First-principles data

Calculations on Ba₄AgAu₂Bi (space group R3̄m) with DFT (PBEsol) yield a volume of the unit cell (hexagonal axes, 24 atoms) of 790.1 Å³.
Calculations on ordered BaZr₀.₅Hf₀.₅O₃ (space group Fm3̄m) with DFT (r2SCAN) yield a volume of the unit cell of 586.3 Å³ and a number of atoms in the cell of 40.
Calculations on MgMnV₄O₁₂ (space group P1) with r2SCAN+U yield a volume of the unit cell (Z = 1) of 192.4 Å³.
With DFT (r2SCAN), we obtain for La₃Si₂ (space group R3̄) a volume of the unit cell (hexagonal axes, 45 atoms) of 1339 Å³.
With DFT (r2SCAN), we obtain for Y2AgZnAs2O2 (space group P-4m2) a volume of the unit cell of 141.6 Å³, a number of atoms in the cell of 8 and a volume per atom of 17.70 Å³.
With GFN1-xTB (tight binding), we obtain for BN (space group P6̄m2) a volume of the unit cell (4 atoms) of 37.04 Å³ and a volume per atom of 9.259 Å³.
Calculations on Pd₃Ga₇ (space group Im3̄m) with DFT (PBEsol) yield a volume of the unit cell of 666.7 Å³ and a number of formula units Z of 4.
Calculations on ordered Hf₃Te₀.₅Se₁.₅ (space group Amm2) with r2SCAN+D3(BJ) yield a volume of the unit cell of 442.1 Å³ and a number of atoms in the cell of 20.
Calculations on MnAs (space group I4/mmm) with DFT (r2SCAN) yield a volume of the unit cell of 187.3 Å³ and a number of atoms in the cell of 8.
Calculations on Zr₅CN₄ (space group I4/m) with DFT (r2SCAN) yield a volume of the unit cell (20 atoms) of 245.2 Å³.
Calculations on CsLi₂I₃ (space group P4̄m2) with DFT (r2SCAN) yield a volume of the unit cell of 229.0 Å³, a number of atoms in the cell of 6 and a volume per atom of 38.17 Å³.
Calculations on PbSiGeC (space group I2₁2₁2₁) with DFT (PBEsol) yield a volume of the unit cell of 302.2 Å³ and a number of formula units Z of 4.
Calculations on NbO₂(ClO₂) (space group C2) with r2SCAN+rVV10 yield a volume of the unit cell of 181.6 Å³ and a number of atoms in the cell of 12.
Calculations on LiYbAs (space group Pnma) with DFT (r2SCAN) yield a volume of the unit cell of 238.3 Å³ and a number of atoms in the cell of 12.
Calculations on SrTeO₄ (space group R3̄m) with DFT (PBEsol) yield a volume of the unit cell (hexagonal axes) of 228.0 Å³ and a number of atoms in the cell of 18.
With PBE0, we obtain for LiBaB₉O₁₅ (space group R3̄c) a volume of the unit cell (hexagonal axes) of 1806 Å³ and a number of atoms in the cell of 156.
With r2SCAN+rVV10, we obtain for ScInHfS₅ (space group C2/c) a volume of the unit cell (64 atoms) of 1462 Å³.
Calculations on Sn(SeO₄)F₂ (space group P4/n) with r2SCAN+rVV10 yield a volume of the unit cell of 278.6 Å³ and a number of atoms in the cell of 16.
Calculations on AgBiAsI (space group R3m) with MACE-MPA-0+D3(BJ) (machine-learned potential) yield a volume of the unit cell (hexagonal axes, Z = 3) of 333.2 Å³ and a volume per atom of 27.77 Å³.
With DFT (PBE), we obtain for ordered Ba₀.₅Ca₀.₅CdO₂ (space group P4/mmm) a volume of the unit cell (8 atoms) of 133.8 Å³.
Calculations on 2-MnP₄ with DFT (PBE) yield a volume of the unit cell of 146.5 Å³ and a number of formula units Z of 2.
With DFT (r2SCAN), we obtain for Co₁₀Te₃ (space group P6₃/mmc) a volume of the unit cell (26 atoms) of 406.1 Å³.
With rVV10, we obtain for InGa₃Te₂S₂ (space group P3m1) a volume of the unit cell of 224.6 Å³ and a number of formula units Z of 1.
With hybrid DFT (HSE06), we obtain for BaFe₁₂O₁₉ (space group P6₃/mmc) a volume of the unit cell (64 atoms) of 696.3 Å³ and a volume per atom of 10.88 Å³.
With PET-OMAD-S (machine-learned potential), we obtain for CaPb₂Bi₂ (space group P3̄m1) a volume of the unit cell of 172.8 Å³, a number of atoms in the cell of 5 and a volume per atom of 34.55 Å³.
With MACE-MPA-0+D3(BJ) (machine-learned potential), we obtain for NaNO₂ (space group Imm2) a volume of the unit cell of 106.6 Å³ and a number of formula units Z of 2.
With HSE06+D3, we obtain for CaSeS (space group Cmcm) a volume of the unit cell (12 atoms) of 302.3 Å³.
With rVV10, we obtain for NbPt₃ (space group P2₁/m) a volume of the unit cell (Z = 4) of 263.2 Å³ and a volume per atom of 16.45 Å³.
With DFT (r2SCAN), we obtain for Ti₇TeO₁₆ (space group P1) a volume of the unit cell of 283.9 Å³ and a number of formula units Z of 1.
With HSEsol+SOC, we obtain for Sc₄Ag₂PdAl (space group R3̄m) a volume of the unit cell (hexagonal axes) of 454.0 Å³ and a number of atoms in the cell of 24.
With DFT (r2SCAN), we obtain for RaSb₂O₆ (space group Cmcm) a volume of the unit cell of 992.9 Å³ and a number of atoms in the cell of 72.
With DFT (PBE), we obtain for TaMo₂B₆ (space group R3̄m) a volume of the unit cell (hexagonal axes) of 242.3 Å³ and a number of atoms in the cell of 27.